{"formula": "KIn3Cl6", "sg": "P21/c", "xc": "r2SCAN+rVV10", "me*[010] [m0]": 3.0, "conduction-band effective mass at 9° from the normal to the (001) plane [m0]": 4.0, "electron effective mass in a direction tilted 9 degrees from the a axis [m0]": 7.3}
{"formula": "Na2HfWO6", "sg": "R-3", "xc": "r2SCAN", "effective mass of electrons in the (001) plane [m0]": 0.61, "electron m* (∥ c) [m0]": 0.57}
{"formula": "Cs3Y2ScS6", "sg": "C2/m", "xc": "r2SCAN+rVV10", "conduction-band effective mass at 3° from the normal to the (001) plane [m0]": 0.63, "electron mass transverse to that direction [m0]": 0.49}
{"formula": "CsNbBr3Cl3", "sg": "R3m", "xc": "r2SCAN+rVV10", "effective mass of electrons in the (001) plane [m0]": 2.0, "electron m* (∥ c) [m0]": 2.2}
{"formula": "ErAl3(BO3)4", "sg": "R32", "xc": "r2SCAN", "effective mass of electrons in the (001) plane [m0]": 6.2, "electron m* (∥ c) [m0]": 1.3}
{"formula": "Ba2TmInSe5", "sg": "Cmc21", "xc": "r2SCAN+rVV10", "effective electron mass in the a direction [m0]": 0.18, "electron m* (∥ c) [m0]": 0.29, "me*[010] [m0]": 0.52}
{"formula": "LiCuP2O6", "sg": "C2/c", "xc": "r2SCAN", "conduction-band effective mass at 29° from the normal to the (001) plane [m0]": 0.59, "me*[010] [m0]": 0.79, "electron effective mass me* at 9° to [10−1] [m0]": 0.80}
{"formula": "ordered Ba3Sb0.5P1.5", "sg": "P21/m", "xc": "r2SCAN+rVV10", "me*[010] [m0]": 0.36, "me* along [101] [m0]": 0.69, "me* along [10−1] [m0]": 1.2}
{"formula": "Cs2KPmCl6", "sg": "P21/c", "xc": "r2SCAN+rVV10", "conduction-band effective mass at 6° from the normal to the (001) plane [m0]": 2.6, "me*[010] [m0]": 4.0, "electron effective mass in a direction tilted 6 degrees from the a axis [m0]": 5.1}
{"formula": "ordered Mg0.5Zn0.5Se", "sg": "Pmc21", "xc": "r2SCAN+rVV10", "effective electron mass in the a direction [m0]": 0.16, "electron m* (∥ c) [m0]": 0.19, "me*[010] [m0]": 0.20}
{"formula": "Ga2CrMoO6", "sg": "C2/c", "xc": "r2SCAN+U", "electron effective mass in a direction tilted 7 degrees from the a axis [m0]": 5.9, "me*[010] [m0]": 6.9, "conduction-band effective mass at 7° from the normal to the (001) plane [m0]": 14}
{"formula": "Mg30CdZnO32", "sg": "P4/mmm", "xc": "r2SCAN", "effective mass of electrons in the (001) plane [m0]": 0.40, "electron m* (∥ c) [m0]": 0.38}